Computed values

crystal & space group & method & remark & result \\
\hline
C$_{10}$H$_{16}$CdN$_6$NiO$_2$ & C2/c & r²SCAN with spin–orbit coupling & - & valence spin splitting 0.00 meV; valence spin splitting coefficient α 0.00 eV Å; conduction spin splitting 0.00 meV; conduction spin splitting coefficient α 0.00 eV Å \\
Sr$_3$CrSbO$_7$ & I4mm & r²SCAN+U & - & net moment 0.00 μB per atom \\
SrCu$_4$As$_2$ & R$\bar{3}$m & r²SCAN with spin–orbit coupling & The undoped crystal's own electrons and holes change the coefficient by 10 μV/K or more up to 10²¹ per cm³ at 300 K, up to 10²¹ at 600 K and up to 10²¹ at 900 K, and the second set's often at heavier doping and lower temperature too. Those values, of which some even have their sign reversed, hang on the overlap, and on giving electrons and holes the same relaxation time. r2SCAN can close a real gap. HSE06 gives these bands no gap & undoped carriers of each sign (300 K) 1.3e+21 per cm³; undoped carriers of each sign (600 K) 1.4e+21 per cm³; undoped carriers of each sign (900 K) 1.5e+21 per cm³ \\
TaNi$_2$(110) [I4/mmm]/TiS$_2$(0001) [P$\bar{3}$m1] & - & r²SCAN+rVV10 & this method failed a lab check: work of separation & work of separation 2.17 J/m² \\